First-principles data

compound	space group	method	result
ZrRhCo4	F-43m, no. 216	MACE-MPA-0 (machine-learned potential)	unit cell volume (24 atoms) 315.0 Å³
Ru7Co	P-6m2	r2SCAN meta-GGA	cell volume V (Z = 1) 105.7 Å³
SrPbTi2SnO8	Cm, no. 8	r2SCAN meta-GGA	volume of the conventional unit cell 367.8 Å³; number of atoms in the cell 26
YbPdCu4	F-43m, no. 216	HSE06 hybrid DFT	unit cell volume 361.1 Å³; number of formula units Z 4; volume per atom 15.04 Å³
RuPd3Ir2Si3	Cm, no. 8	r²SCAN+SOC	conventional cell volume (Z = 4) 507.1 Å³
HgTl2PbCl4	C2/m, no. 12	r2SCAN meta-GGA	cell volume (Z = 2) 497.8 Å³
chalcopyrite ZnSnAs2	-	r2SCAN meta-GGA	cell volume V (Z = 4) 405.0 Å³; volume per atom 25.31 Å³
K2PuPd3H12	R-3m, no. 166	r2SCAN meta-GGA	cell volume (hexagonal axes) 622.6 Å³; number of atoms in the cell 54; volume per atom 11.53 Å³
L21 MnCo2Sb	-	SevenNet-0 (machine-learned potential)	volume of the unit cell (Z = 4) 216.9 Å³
marcasite-type RuSb2	-	DFT (PBEsol)	volume of the unit cell 126.1 Å³; number of formula units Z 2
K2CaZr(C2O4)4·8H2O	I-4, no. 82	r²SCAN+rVV10	cell volume V 1104 Å³; number of formula units Z 2; volume per atom 10.62 Å³
InTe	Immm, no. 71	DFT-LDA	volume of the conventional unit cell (Z = 4) 223.6 Å³